Computed values

formula  space group  case  theory  result
BaLaCuS3  Pnma  at 300 K  r2SCAN+rVV10  cubic forces at classical thermal displacements percent of harmonic 20; four phonon percent of heat carrying phonons scattering 12; tunnelling percent of conductivity 9
Ga₅Pd₂Sr  Immm  -  r2SCAN  absorption of a small sphere in water (400 to 700 nm) 18 μm²/μm³; absorption of a small sphere in water (700 to 1350 nm) 3.7 μm²/μm³
AlBeScSe₄  I4̄  -  r2SCAN  electron effective mass 0.95 electron masses
Ga₆MgZn₆  P6/mmm  -  r2SCAN  unscreened plasma energy of free electrons 7.14 eV; least unscreened plasma energy over polarisations 7.00 eV; lowest plasmon 13.35 eV; plasmonic quality −ε1/ε2 at 633 nm 1.6; sunlight absorbed by an opaque piece 14 %; daylight through a 10 nm film 9 %
CuSe₃SrV  P2₁/m  -  r2SCAN  log moment slope with log volume 0.62; hydrostatic bulk modulus 53.6 GPa
X1-Lu₂O₅Si  -  Si self-interstitial, Δμ at the growth limit of lowest defect ΔH_f  r2SCAN with HSE06 band edges  formation energy with Fermi level in mid gap 3.51 eV
Al₂FeZr  P2₁/m  -  r2SCAN  largest spin moment within a sphere 2.26 μB
Sb₄Se₃Te₃  Cm  -  r2SCAN+rVV10  electron mass within layers 0.23 m_e; electron density of states mass 0.30 m_e; effective density of conduction states at 300 K 4.1e+18 per cm³; distance to the next conduction band 0.39 eV; hole mass 0.20 m_e; hole mass within layers 0.21 m_e
K₂O₆RuTi  Fm3̄m  -  r2SCAN  density of states within about 0.2 eV of the Fermi level 0.457 states/eV per atom
Rb3GdBr6  C2  -  r2SCAN+rVV10 shifted to the HSE06 gap  refractive index at long wavelengths 1.58; electronic permittivity 2.49; refractive index at 589 nm 1.60; birefringence at long wavelengths 0.010; birefringence at 589 nm 0.011; Abbe number 44
Bi₃HfZr₁₂  Pmmm  -  r2SCAN  volume 23.1 Å³ per atom
Y3IrPd2Sn3  P-62m  -  r2SCAN  bulk modulus 111 GPa